First-principles data

At the HSEsol level, CaCdS2 (P3m1) shows a cell volume V of 95.92 Å³ and a number of atoms in the cell of 4.

At the DFT-PBE level, Cd2PbSSe2 (I-4m2) shows a unit cell volume (12 atoms) of 380.8 Å³.